crystal, symmetry, theory, result
FeTi₃Te₆, R3̄, r2SCAN, electric field gradient (EFG) Vzz at iron nuclei -4.04 ×10²¹ V/m²; EFG asymmetry parameter η at the Fe site 0.00; electric field gradient (EFG) Vzz at tellurium nuclei 9.05 ×10²¹ V/m²; EFG asymmetry parameter η at the Te site 0.22
La₅Ga₂, Ibam, r2SCAN, electric field gradient (EFG) Vzz at gallium nuclei 0.90 ×10²¹ V/m²; EFG asymmetry parameter η at the Ga site 0.37; magnitude of e²qQ/h at the Ga site 3.73 MHz; highest NQR transition frequency for Ga 1.91 MHz